DFT results

With DFT (r2SCAN), we obtain for YMg4Cu2 in P42/mnm an unscreened Drude plasma frequency ħω_p of 5.00 eV, a lowest of the three principal unscreened plasma energies of 4.82 eV, a lowest plasmon frequency of 11.42 eV, a plasmonic FOM (−Re ε/Im ε) at 633 nm of 1.2, a solar absorptance at zero transmittance of 27 % and a visible light transmittance of a 10 nm film of 32 %.

With DFT (r2SCAN), we obtain for Ta<sub>10</sub>Ga<sub>6</sub>B in P-31m an unscreened Drude plasma frequency ħω_p of 2.89 eV, a lowest of the three principal unscreened plasma energies of 2.10 eV, a lowest plasmon frequency of 20.18 eV, a solar absorptance at zero transmittance of 46 %, a visible light transmittance of a 10 nm film of 20 % and a hyperbolic spectral bandwidth Δ(ħω) of 0.00 eV.

Calculations on Ba<sub>2</sub>ZnTcO<sub>6</sub> in Fm-3m with DFT (r2SCAN) yield an unscreened Drude plasma frequency ħω_p of 1.13 eV, a lowest plasmon frequency of 0.75 eV, a width of the transparency window above the plasmon of 1.02 eV, a solar absorptance at zero transmittance of 77 %, a visible light transmittance of a 10 nm film of 76 % and a mean ε2 over 800–2500 nm (interband only, no Drude term) of 0.11.

Calculations on Mg<sub>2</sub>Pd<sub>3</sub>In in P-3m1 with DFT (r2SCAN) yield an unscreened Drude plasma frequency ħω_p of 6.87 eV, a lowest of the three principal unscreened plasma energies of 6.48 eV, a lowest plasmon frequency of 11.82 eV, a plasmonic FOM (−Re ε/Im ε) at 633 nm of 1.8, a solar absorptance at zero transmittance of 24 % and a visible light transmittance of a 10 nm film of 55 %.

Calculations on Cu<sub>3</sub>Ag in C2/m with DFT (r2SCAN) yield an unscreened Drude plasma frequency ħω_p of 7.98 eV, a lowest of the three principal unscreened plasma energies of 7.66 eV, a plasmonic FOM (−Re ε/Im ε) at 633 nm of 1.7, a solar absorptance at zero transmittance of 19 %, a visible light transmittance of a 10 nm film of 43 % and a hyperbolic spectral bandwidth Δ(ħω) of 0.00 eV.

With DFT (r2SCAN), we obtain for Mg<sub>2</sub>IrZn in Cmcm an unscreened Drude plasma frequency ħω_p of 4.37 eV, a lowest of the three principal unscreened plasma energies of 3.14 eV, a lowest plasmon frequency of 13.31 eV, a solar absorptance at zero transmittance of 44 %, a visible light transmittance of a 10 nm film of 26 % and a hyperbolic spectral bandwidth Δ(ħω) of 0.00 eV.

With DFT (r2SCAN), we obtain for MnFe in Pmma an unscreened Drude plasma frequency ħω_p of 2.31 eV, a lowest of the three principal unscreened plasma energies of 1.85 eV, a lowest plasmon frequency of 14.00 eV, a solar absorptance at zero transmittance of 41 %, a visible light transmittance of a 10 nm film of 21 % and a hyperbolic spectral bandwidth Δ(ħω) of 0.00 eV.

With DFT (r2SCAN), we obtain for In<sub>7</sub>Al in Fm-3m an unscreened Drude plasma frequency ħω_p of 10.72 eV, a lowest plasmon frequency of 11.32 eV, a plasmonic FOM (−Re ε/Im ε) at 633 nm of 3.0, a solar absorptance at zero transmittance of 9 %, a visible light transmittance of a 10 nm film of 13 % and a mean ε2 over 800–2500 nm (interband only, no Drude term) of 37.

Calculations on Zr<sub>3</sub>CoZn in C2/m with DFT (r2SCAN) yield an unscreened Drude plasma frequency ħω_p of 2.51 eV, a lowest of the three principal unscreened plasma energies of 2.04 eV, a lowest plasmon frequency of 15.59 eV, a plasmonic FOM (−Re ε/Im ε) at 633 nm of 0.27, a solar absorptance at zero transmittance of 38 % and a visible light transmittance of a 10 nm film of 22 %.

With DFT (r2SCAN), we obtain for Sc4Pd2Zn in R-3m an unscreened Drude plasma frequency ħω_p of 3.05 eV, a lowest of the three principal unscreened plasma energies of 2.98 eV, a lowest plasmon frequency of 12.38 eV, a plasmonic FOM (−Re ε/Im ε) at 633 nm of 0.32, a solar absorptance at zero transmittance of 43 % and a visible light transmittance of a 10 nm film of 46 %.

With DFT (r2SCAN), we obtain for YMnRuSi<sub>2</sub> in I-4m2 an unscreened Drude plasma frequency ħω_p of 3.75 eV, a lowest of the three principal unscreened plasma energies of 3.56 eV, a lowest plasmon frequency of 16.92 eV, a solar absorptance at zero transmittance of 48 %, a visible light transmittance of a 10 nm film of 27 % and a hyperbolic spectral bandwidth Δ(ħω) of 0.00 eV.

With DFT (r2SCAN), we obtain for HfIrAuZn in I-4m2 an unscreened Drude plasma frequency ħω_p of 1.82 eV, a lowest of the three principal unscreened plasma energies of 1.70 eV, a lowest plasmon frequency of 14.29 eV, a solar absorptance at zero transmittance of 43 %, a visible light transmittance of a 10 nm film of 18 % and a hyperbolic spectral bandwidth Δ(ħω) of 0.00 eV.